First-principles data

CdGeN2 (R3m); r²SCAN+D3(BJ); volume of the conventional unit cell (hexagonal axes, 12 atoms) 161.4 Å³
MnPdNi2 (P4/mmm); HISS; volume of the conventional unit cell (4 atoms) 55.71 Å³
CuGeSiP3 (Cc); r2SCAN; volume of the conventional unit cell (Z = 4) 443.0 Å³
TiRhPtCu (Pmmm); PBEsol; volume of the conventional unit cell 54.32 Å³; number of atoms in the cell 4